Calculated properties

Calculations on K2CoPdF6 (P4/mmm) with r²SCAN+U fit to orders yield a Curie-Weiss temperature from energy mapping of -472 K and a mean-field Néel temperature T_N from energy mapping of 1126 K. With r²SCAN+U fit to orders, we obtain for Cs₃V₂Br₇ (No. 65) (transition: Néel) a Curie-Weiss temperature from energy mapping of -415 K. Calculations on Rb₂MnCl₅ (No. 123) (transition: Néel) with r²SCAN+U+rVV10 fit to orders yield a Curie-Weiss temperature from energy mapping of -213 K, a spin-wave bandwidth (total-energy mapping method) of 28 meV and a magnon speed from a fit to the energies of magnetic configurations of 21.0 km/s.